Compound; Symmetry; Method; Layer thickness between outermost nuclei [Å]; Layer strain when freed [%]; Layer spacing in the crystal [Å]; Shortest contact between layers [Å]
rhombohedral BaSrPtAl; R3m; r2SCAN+rVV10; 4.13; 2.2; 8.48; 4.75
orthorhombic CsHg2F7; Cmmm; r2SCAN+rVV10; 4.75; -1.0; 6.41; 2.51